[r²SCAN+rVV10] C4H2KN3O (space group P21/c): m_h* along b = 17 m0, hole eff. mass (29° from a) = 47 m0
[r²SCAN+rVV10] TlInGa2I4 (space group P2/m): m_h* along b = 0.24 m0, hole mass 13° off [10−1] = 0.26 m0, hole mass 12° off [101] = 0.31 m0
[r²SCAN+rVV10] Ba6Si2HBr3 (space group C2/m): hole eff. mass (5° from a) = 0.88 m0, m_h* along b = 1.0 m0, hole effective mass at 5° from the c* axis = 11 m0
[r²SCAN+rVV10] Cs2TaBr4F2 (space group C2/m): m_h* along b = 23 m0, effective mass of holes along c* = 42 m0
[r²SCAN+U] Ba2MnO4 (space group I4/mmm): hole eff. mass (ab plane) = 2.4 m0, effective hole mass along the crystallographic c axis = 1.1 m0
[r²SCAN+rVV10] C36H42Cr (space group C2): hole effective mass at 12° from the c* axis = 49 m0
[r²SCAN+U] MnGaPaO5 (space group C2/c): hole eff. mass (20° from a) = 2.5 m0, m_h* along b = 2.8 m0, hole effective mass at 20° from the c* axis = 4.6 m0
[r²SCAN+rVV10] KCuPaSe3 (space group Cmcm): hole effective mass along [100] = 29 m0
[r²SCAN+U+rVV10] Sn2VI6 (space group C2/m): hole mass 9° off [10−1] = 0.64 m0, hole mass 17° off [101] = 1.2 m0, m_h* along b = 1.3 m0
[r²SCAN+rVV10] C8H8O4F2 (space group P-1): hole eff. mass (14° from a) = 1.5 m0, valence-band hole effective mass at an angle of 12° to c = 8.5 m0, hole effective mass at 12° from the normal to the ac plane = 20 m0
[r²SCAN+U] Sr10Mg2Fe3Mo5O30 (space group P-1): hole mass 2° off [1−10] = 13 m0
[r²SCAN] Cu3OF5 (space group Pc): m_h* along b = 7.1 m0, hole eff. mass (4° from a) = 10 m0, hole effective mass at 4° from the c* axis = 32 m0
[r²SCAN+rVV10] BaTm2S4 (space group Pnma): hole effective mass along [100] = 0.46 m0, effective hole mass along the crystallographic c axis = 1.7 m0, m_h* along b = 2.3 m0
[r²SCAN+rVV10] Rb3TlO2 (space group Pmmn): hole effective mass along [100] = 1.5 m0, m_h* along b = 26 m0, effective hole mass along the crystallographic c axis = 32 m0
[r²SCAN+rVV10] Sc(OH)2Cl (space group P21/m): hole eff. mass (9° from a) = 0.87 m0, hole effective mass at 9° from the c* axis = 3.0 m0, m_h* along b = 5.8 m0
[r²SCAN] PrPS (space group Pnma): hole effective mass along [100] = 1.6 m0, effective hole mass along the crystallographic c axis = 3.4 m0, m_h* along b = 3.5 m0
[r²SCAN+rVV10] C2H8Li2N8O8 (space group C2/c): hole mass 4° off [10−1] = 0.52 m0, effective hole mass along a direction tilted 30° from the normal to the b–c plane = 2.3 m0
[r²SCAN] Y3InS6 (space group Cmc21): hole effective mass along [100] = 0.31 m0, effective hole mass along the crystallographic c axis = 1.4 m0, m_h* along b = 10 m0
[r²SCAN+rVV10] potassium lead tribromide (space group Cmcm): effective hole mass along the crystallographic c axis = 0.59 m0, m_h* along b = 0.99 m0, hole effective mass along [100] = 1.0 m0
[r²SCAN+rVV10] C13H9NO2 (space group P21): m_h* along b = 2.6 m0, hole effective mass along [100] = 3.4 m0
[r²SCAN+U] K2Mn(SeO4)2·2H2O (space group P-1): hole effective mass along [111] = 17 m0
[r²SCAN+rVV10] CoGeOS (space group P21/m): m_h* along b = 0.48 m0, hole effective mass along [100] = 0.71 m0
[r²SCAN] Na3Sr2TaS6 (space group C2/m): effective mass of holes along c* = 0.97 m0, hole effective mass along [100] = 2.5 m0, m_h* along b = 2.5 m0
[r²SCAN] Rb2Li2SrF7 (space group C2/m): m_h* along b = 3.3 m0, effective hole mass along the crystallographic c axis = 4.0 m0